| Formula | Symmetry | System | Theory | Result |
|---|---|---|---|---|
| Zn3(HPO4)(SeO3)2·H2O | P-1 | - | r²SCAN | number of 3d electrons per zinc atom in filled states 9.9; DOS-weighted average of E − E_VBM over occupied Zn 3d states -4.08 eV; number of 1s electrons per hydrogen atom in filled states 0.4; DOS-weighted average of E − E_VBM over occupied H 1s states -7.33 eV; number of 3p electrons per phosphorus atom in filled states 1.1; DOS-weighted average of E − E_VBM over occupied P 3p states -5.52 eV |
| Ca₅MgTe₆ | C2/m | H in an interstitial position | HSE06 | (1+/1-) transition level above the valence band 1.11 eV; (1+/1-) transition level below the conduction band 1.26 eV |
| Mg3CdSe4 | P-43m | - | r²SCAN + SOC | spin-orbit splitting energy Δ_0 of the valence band 0.37 eV; SOC-induced valence-band spin splitting 0.00 meV; SOC-induced conduction-band spin splitting 0.00 meV |
| Bi₂GeS₄(0001) slab | R3̄m | - | r²SCAN+rVV10 | surface IP 6.2 eV |
| ZrAgAu | P2₁/m | - | r²SCAN | bulk elastic modulus 136 GPa |
| Ce₃CuGeS₇ | P6₃ | - | r²SCAN | Ge quadrupolar coupling magnitude 9.16 MHz; position of the highest-frequency peak in the germanium NQR spectrum 1.53 MHz |
| TiSn9O20 | C2/m | - | r²SCAN | average QTAIM charge of Ti 2.41 e; average QTAIM charge of Sn 2.62 e; average QTAIM charge of O -1.30 e |
| Zn₂WO₄ | C2/c | H in an interstitial position, in the growth that favours it most | r²SCAN with HSE06 band edges | energy of formation for net charge +1 with the electron chemical potential at the VBM -0.07 eV; energy of formation for net charge -1 with the electron chemical potential at the VBM 2.46 eV |